Calculated properties

MACE-MPA-0 (machine-learned potential) predicts that ZnCdAs4 (P2/m) has a unit cell volume of 130.5 Å³ and a number of formula units Z of 1.

EAM (force field) gives Fe2Ni3 (Immm) a volume of the unit cell of 112.1 Å³, a number of atoms in the cell of 10 and a volume per atom of 11.21 Å³.

DFT-r2SCAN gives trigonal Hg1 Pt4 Te3 (#164) a volume of the conventional unit cell (16 atoms) of 368.2 Å³.

DFT-PBEsol gives ThFe2Si2 (I4/mmm) a unit-cell volume of 152.2 Å³ and a number of atoms in the cell of 10.

DFT-r2SCAN predicts that tetragonal Ag1 Ga1 Hg2 S4 (#121) has a unit cell volume (Z = 2) of 379.5 Å³.

DFT-r2SCAN gives Sm2MoMn3Ge4 (C222) a unit-cell volume of 373.4 Å³ and a number of formula units Z of 2.

PET-OMat-S (machine-learned potential) predicts that tetragonal Bi1 La1 O2 Te1 (#107) has a conventional cell volume (Z = 2) of 216.1 Å³ and a volume per atom of 21.61 Å³.

DFT-r2SCAN gives monoclinic Ge2 N2 O1 (#15) a unit cell volume (20 atoms) of 294.0 Å³.

r2SCAN+U predicts that K2FeO3 (P21/c) has a unit cell volume (24 atoms) of 368.9 Å³.

DFT-r2SCAN gives Sc2FeIn8 (P4/mmm) a conventional cell volume of 242.3 Å³ and a number of formula units Z of 1.

DFT-PBEsol gives rhombohedral Ba1 Cl1 P1 Zr1 (#160) a conventional cell volume (hexagonal axes) of 293.0 Å³ and a number of formula units Z of 3.

PET-OMat-S (machine-learned potential) predicts that Ge3Si2 (I41/amd) has a unit cell volume of 446.3 Å³, a number of atoms in the cell of 20 and a volume per atom of 22.31 Å³.